Computed values

Ti2CoGa3 [P63/mmc], (10-10) surface, 4.3 Å film
functional: PBEsol+DMFT
electronic heat capacity coefficient γ: 44.166 mJ/(mol K²)